DFT results

Within r²SCAN, 155Gd Mössbauer spectroscopy of strontium gadolinium palladium oxide SrGd₂PdO₅ (P4/mbm) is found to have a δ(Gd) relative to the SmPd₃ source of 0.53 mm/s, an eQV_zz(Gd) of 3.67 mm/s, a Gd-site Vzz of 8.34 ×10²¹ V/m² and a ηQ(Gd) of 0.60. Within r2SCAN with HSE06 band edges, La incorporated on the Ca sublattice in double perovskite Sr₂CaMoO₆ (remark: further charges may be stable) is found to have a (+/2+) level relative to the valence band maximum of 0.82 eV, a (+/2+) level's depth below the conduction band minimum of 2.97 eV, a (0/+) level relative to the valence band maximum of 3.25 eV and a (0/+) level's depth below the conduction band minimum of 0.53 eV. Within HISS, an isolated sheet of USeO₅ (P2₁/m) (2 layers) is found to have a computed direct band gap of 5.352 eV. Fm-3m NaBr(110) on Cmme Pb2OClF(001), fit 2 was studied in r2SCAN+rVV10 with HSE06 band edges, where its valence band offset of NaBr with respect to Pb₂OClF equals -0.0734 eV and its conduction band offset of NaBr with respect to Pb₂OClF equals 1.93 eV.